Simulation summary

[r2SCAN with the coupling to phonons] CoGe2 [Fm-3m], spin-orbit: if heavy: linear specific heat coefficient γ_el (r2SCAN, incl. any SOC correction) = 4.64 mJ/(mol K²)
[r2SCAN+rVV10] SnNTe [P21/c]: electron effective mass = 0.17 m0
[r²SCAN] AsBaNi2Sb [I4mm]: absorption cross section per particle volume (C_abs/V) for a small sphere immersed in water, 400 to 700 nm = 23 μm²/μm³, absorption cross section per particle volume (C_abs/V) for a small sphere immersed in water, 700 to 1350 nm = 12 μm²/μm³
[rev-vdW-DF2] As4W3 [I4/mmm] (remark: doubtful: it includes the strain energy of another functional's geometry): formation enthalpy = 0.2 eV/atom